{"compound": "La4AuZn3", "space_group": "P4/mmm", "method": "r2SCAN", "DOS(EF) (with SOC) [per eV per atom]": 0.90}